Simulation summary

| formula | space group | system | method | result |
|---|---|---|---|---|
| ZnPtCaSr | Amm2 | - | r2SCAN meta-GGA | interband ε2 (3 eV) 6.2; interband ε2 (5 eV) 3.2 |
| La₈P₃NS₃ | R3̄m | -2% (101̄0) biaxial strain | DFT (PBEsol) | density of states within about 0.4 eV of the Fermi level 0.591 states/eV per atom; energy relative to the unstrained cell 8.047 meV/atom; mean in-plane stress, positive in tension -2.454 GPa |
| Ni₁₅Co₂Ca₂ | R3̄m | - | r2SCAN meta-GGA | field gradient Vzz (Ca) 1.59 ×10²¹ V/m²; field gradient's asymmetry (Ca) 0.00; quadrupole coupling size (Ca) 1.57 MHz; highest NQR line (Ca) 0.336 MHz; field gradient Vzz (Co) 4.39 ×10²¹ V/m²; field gradient's asymmetry (Co) 0.00 |
| HfSe₃ | P2₁/m | - | r2SCAN+rVV10 | field gradient Vzz (Hf) 3.88 ×10²¹ V/m²; field gradient's asymmetry (Hf) 0.38; quadrupole coupling size (Hf) 317 MHz; highest NQR line (Hf) 66.8 MHz |
| Pd₅B₂ | C2/c | - | r2SCAN meta-GGA | interband ε2 (3 eV) 11; interband ε2 (5 eV) 6.9 |
| Ga2Al4N5P | P3m1 | - | DFT-LDA | volume 11.8 Å³/atom |
| C₂₀H₁₆Br₂CuN₈S₂ | P1̄ | - | r2SCAN+rVV10 shifted to the HSE06 gap | refractive index at long wavelengths 1.87; electronic permittivity 3.51; refractive index at 589 nm 1.94; birefringence at long wavelengths 0.430; birefringence at 589 nm 0.492; Abbe number 15 |
| BeMgTe₂ | Pca2₁ | - | r2SCAN+rVV10 | net magnetic moment 0.00 μB/atom |
| KBS₄O₁₄ | Cc | - | HSE06 hybrid DFT | theoretical least direct gap 7.88 eV; theoretical band gap with spin-orbit coupling 7.86 eV |
| FeCoSr₂O₆ | I4/mmm | - | r2SCAN meta-GGA | mean field temperature 959 K; Curie Weiss temperature 954 K; magnon bandwidth 350 meV |
| NiCr₃V₄ | Pmmm | - | r2SCAN meta-GGA | Curie temperature 1370 K; mean field temperature 1930 K; Curie Weiss temperature -3030 K; magnon bandwidth 706 meV |
| Tl₄RbI₅ | Immm | - | r2SCAN shifted to the HSE06 gap + spin-orbit coupling | refractive index at 589 nm (along a) 2.52; refractive index at 589 nm (along b) 2.54; refractive index at 589 nm (along c) 2.50 |